Computed values

According to r²SCAN shifted to the HSE06 gap, Y$_{2}$(SeO$_{3}$)$_{3}$ (yttrium(III) selenite) [P6$_{3}$/m, No. 176] has a refractive index at long wavelengths of 1.70, an electronic permittivity of 2.90, a refractive index at 589 nm of 1.73, a birefringence at long wavelengths of 0.077, a birefringence at 589 nm of 0.081 and a Abbe number of 41.
At the r²SCAN+rVV10 shifted to the HSE06 gap level, PtInF6 [C2/m] shows a refractive index at long wavelengths of 1.67, an electronic permittivity of 2.80, a refractive index at 589 nm of 1.70, a birefringence at long wavelengths of 0.111, a birefringence at 589 nm of 0.133 and a Abbe number of 31.
At the r²SCAN shifted to the HSE06 gap level, γ-K$_{5}$YbMo$_{4}$O$_{16}$ shows a refractive index at long wavelengths of 1.71, an electronic permittivity of 2.94, a refractive index at 589 nm of 1.73, a birefringence at long wavelengths of 0.032, a birefringence at 589 nm of 0.033 and a Abbe number of 61.
According to r²SCAN shifted to the HSE06 gap, ordered Sr$_{0.25}$Ca$_{0.75}$S [P4/mmm, No. 123] has a refractive index at long wavelengths of 2.11, an electronic permittivity of 4.46, a refractive index at 589 nm of 2.19, a birefringence at long wavelengths of 0.002, a birefringence at 589 nm of 0.003 and a Abbe number of 19.